We ran r²SCAN on SrPt2S3 (space group P41212, No. 92) and found that its heat of formation is -1.10 eV/atom.
We ran r2SCAN+rVV10 on La2YScBi4 (space group P2/m, No. 10) and found that its heat of formation is -1.13 eV/atom.
When La2W2C3 (space group C2/m, No. 12) is calculated with r²SCAN, the heat of formation is -0.30 eV/atom.
When HoMn2O4 (space group P2/m, No. 10) is calculated with r2SCAN+U, the heat of formation is -2.73 eV/atom.
When HfNb5C6 (space group C2/m, No. 12) is calculated with r²SCAN, the heat of formation is -0.72 eV/atom.
We ran HSE06 on Li2ZnGe (space group F-43m) and found that its heat of formation is -0.36 eV/atom.
When Au2PbGa2 (space group P63/mmc, No. 194) is calculated with PBEsol, the heat of formation is -0.17 eV/atom.
We ran r2SCAN+rVV10 on Na3In3Se2S4 (space group C2/m, No. 12) and found that its heat of formation is -1.10 eV/atom.